First-principles data

Formula	Space group	Method	Result
Cd₂HgTe₃	Cmc2₁, #36	r2SCAN+rVV10	vibrational entropy (50 K) 75.0 J/(mol K); vibrational entropy (100 K) 148.8 J/(mol K); vibrational entropy (200 K) 242.4 J/(mol K); vibrational entropy (298 K) 300.0 J/(mol K); vibrational entropy (600 K) 403.8 J/(mol K); vibrational entropy (1000 K) 480.0 J/(mol K)
Bi₂CHf₂	R3̄m, #166	r2SCAN+rVV10	energy above hull 0.0 meV/atom; cohesive energy 5.88 eV/atom; states at Fermi level 0.32 per eV per atom; unenhanced Sommerfeld coefficient 3.75 mJ/(mol K²); density 11.89 g/cm³; formation energy with spin-orbit coupling -0.640 eV/atom